DFT results

When NH4FeBr3 in P1 is calculated with r²SCAN+U+rVV10, the phonon contribution to the entropy (T = 50 K) is 40.5 J/(mol K), the phonon contribution to the entropy (T = 100 K) is 101.7 J/(mol K), the phonon contribution to the entropy (T = 200 K) is 188.1 J/(mol K), the phonon contribution to the entropy (T = 298 K) is 244.8 J/(mol K), the phonon contribution to the entropy (T = 600 K) is 351.9 J/(mol K) and the phonon contribution to the entropy (T = 1000 K) is 441.0 J/(mol K).
We ran r2SCAN meta-GGA on Nb3GeN in Cmcm, no. 63 and found that its energy above hull (E_hull) is 28 meV atom⁻¹, its atomisation energy per atom is 6.43 eV atom⁻¹, its density of states at the Fermi energy is 0.40 per eV per atom, its γ_band is 4.70 mJ/(mol K²) and its density ρ is 8.38 g/cm^3.
When MgAg6Al2 in C2/c is calculated with r2SCAN meta-GGA, the energy above hull (E_hull) is 48 meV atom⁻¹, the atomisation energy per atom is 2.96 eV atom⁻¹, the density of states at the Fermi energy is 0.24 per eV per atom, the γ_band is 5.04 mJ/(mol K²) and the density ρ is 7.92 g/cm^3.
When Ni4Se in I-42m (on the lattice of Pd4Se) is calculated with PBEsol+DMFT (remark: doubtful: a control may not isolate what it is meant to, or may not be quite as described), the electronic specific heat coefficient is 108.80 mJ/(mol K²).
When La4Ni4Ge2AsP in Imm2, no. 44 is calculated with PBEsol+DMFT, the electronic specific heat coefficient is 16.79 mJ/(mol K²).
We ran r2SCAN meta-GGA on Ni6RhPt5 in Immm, no. 71 and found that its energy above hull (E_hull) is 7 meV atom⁻¹, its atomisation energy per atom is 5.25 eV atom⁻¹, its density of states at the Fermi energy is 1.06 per eV per atom, its γ_band is 30.0 mJ/(mol K²), its density ρ is 15.21 g/cm^3 and its SOC-corrected formation energy is -0.101 eV atom⁻¹.
We ran r2SCAN meta-GGA on MgHf12In3 in P4/mmm, no. 123 and found that its energy above hull (E_hull) is 27 meV atom⁻¹, its atomisation energy per atom is 5.44 eV atom⁻¹, its density of states at the Fermi energy is 0.85 per eV per atom, its γ_band is 31.8 mJ/(mol K²), its density ρ is 12.11 g/cm^3 and its SOC-corrected formation energy is -0.110 eV atom⁻¹.
We ran PBEsol+DMFT on LuRu in Pm-3m, no. 221 and found that its electronic specific heat coefficient is 4.000 mJ/(mol K²).
We ran r2SCAN meta-GGA on ZnIr2Se4 in Fd-3m and found that its C_v(50 K) is 42.0 J/(mol K), its C_v(100 K) is 105.7 J/(mol K), its C_v(200 K) is 151.9 J/(mol K), its C_v(298 K) is 163.8 J/(mol K), its C_v(600 K) is 171.5 J/(mol K) and its C_v(1000 K) is 173.6 J/(mol K).
When Mo3As in Pm-3n, no. 223 is calculated with PBEsol+DMFT, the electronic specific heat coefficient is 5.748 mJ/(mol K²).
We ran r²SCAN, harmonic on Ni2N in P4/mmm, no. 123 and found that its band-edge frequency ratio f_upper/f_lower of the first phononic bandgap calculated with r2SCAN (1 if no gap exists) is 1.22, its ZPVE (r²SCAN) is 56.0 meV atom⁻¹ and its DFT (r2SCAN) vibrational entropy at T = 298 K is 70.8 J/(mol K).
We ran r2SCAN meta-GGA on InN and found that its phonon contribution to the entropy (T = 50 K) is 4.0 J/(mol K), its phonon contribution to the entropy (T = 100 K) is 13.8 J/(mol K), its phonon contribution to the entropy (T = 200 K) is 30.8 J/(mol K), its phonon contribution to the entropy (T = 298 K) is 44.8 J/(mol K), its phonon contribution to the entropy (T = 600 K) is 75.2 J/(mol K) and its phonon contribution to the entropy (T = 1000 K) is 99.6 J/(mol K). Experiment gives it a standard entropy of 43.5 J/(mol K) (hexagonal, 298 K).
We ran r2SCAN meta-GGA on Ti2FeCoIr2In2 in P-4m2, no. 115 and found that its energy above hull (E_hull) is 113 meV atom⁻¹, its atomisation energy per atom is 5.16 eV atom⁻¹, its density of states at the Fermi energy is 0.45 per eV per atom, its γ_band is 8.56 mJ/(mol K²), its density ρ is 11.25 g/cm^3 and its SOC-corrected formation energy is -0.433 eV atom⁻¹.
When SrBe2PAs in I4mm is calculated with DFT (PBEsol), the entropy at 298.15 K is 129.60 J/(mol K).
When TaB2 in I41/amd, no. 141 is calculated with r2SCAN meta-GGA, the phonon contribution to the entropy (T = 50 K) is 2.4 J/(mol K), the phonon contribution to the entropy (T = 100 K) is 11.7 J/(mol K), the phonon contribution to the entropy (T = 200 K) is 29.7 J/(mol K), the phonon contribution to the entropy (T = 298 K) is 46.8 J/(mol K), the phonon contribution to the entropy (T = 600 K) is 88.2 J/(mol K) and the phonon contribution to the entropy (T = 1000 K) is 123.6 J/(mol K). In experiments on TaB2 (P6/mmm), the standard entropy is 44.4 J/(mol K) (298 K).
When Ir3Co4Pt in P4mm, no. 99 is calculated with PBEsol+DMFT, the electronic specific heat coefficient is 100.56 mJ/(mol K²).
When NbCo6Al5 in Cmmm, no. 65 is calculated with PBEsol+DMFT, the electronic specific heat coefficient is 38.76 mJ/(mol K²).
We ran r2SCAN meta-GGA on tugtupite (Na4BeAlSi4O12Cl) and found that its C_v(50 K) is 60 J/(mol K), its C_v(100 K) is 166 J/(mol K), its C_v(200 K) is 301 J/(mol K), its C_v(298 K) is 386 J/(mol K), its C_v(600 K) is 501 J/(mol K) and its C_v(1000 K) is 545 J/(mol K).
When Nb5Al3 in I4/mcm is calculated with r2SCAN meta-GGA, the energy above hull (E_hull) is 48 meV atom⁻¹, the atomisation energy per atom is 5.68 eV atom⁻¹, the density of states at the Fermi energy is 0.55 per eV per atom, the γ_band is 10.32 mJ/(mol K²) and the density ρ is 6.58 g/cm^3.
We ran r²SCAN+U on LiMnF4 in P21/c, no. 14 and found that its C_v(50 K) is 17.4 J/(mol K), its C_v(100 K) is 54.6 J/(mol K), its C_v(200 K) is 102.0 J/(mol K), its C_v(298 K) is 123.0 J/(mol K), its C_v(600 K) is 141.6 J/(mol K) and its C_v(1000 K) is 147.0 J/(mol K).
We ran r2SCAN meta-GGA on YPt4Ga in Cmcm, no. 63 and found that its energy above hull (E_hull) is 64 meV atom⁻¹, its atomisation energy per atom is 5.84 eV atom⁻¹, its density of states at the Fermi energy is 0.39 per eV per atom, its γ_band is 5.52 mJ/(mol K²), its density ρ is 15.12 g/cm^3 and its SOC-corrected formation energy is -0.859 eV atom⁻¹.
When Ag6Ga2Al in P-1, no. 2 is calculated with r2SCAN meta-GGA, the energy above hull (E_hull) is 44 meV atom⁻¹, the atomisation energy per atom is 2.94 eV atom⁻¹, the density of states at the Fermi energy is 0.26 per eV per atom, the γ_band is 5.58 mJ/(mol K²) and the density ρ is 8.95 g/cm^3.
When CdMnO2 in R-3m, no. 166 (element: O) is calculated with r²SCAN+U, harmonic, at constant volume, the vibrational heat capacity C_v at 298 K from r2SCAN+U harmonic phonons is 87.6 J/(mol K).
We ran r2SCAN meta-GGA on NaLi3Si6 in Pnma, no. 62 and found that its C_v(50 K) is 29 J/(mol K), its C_v(100 K) is 95 J/(mol K), its C_v(200 K) is 180 J/(mol K), its C_v(298 K) is 213 J/(mol K), its C_v(600 K) is 239 J/(mol K) and its C_v(1000 K) is 246 J/(mol K).